Computed values

According to r²SCAN, a dilute Sc impurity in 211 MAX phase Zr₂AlC has a solution enthalpy ΔH_sol of Sc at the solid solubility limit of 0.43 eV and a relaxation volume of the Sc solute of 0.7 Å^3.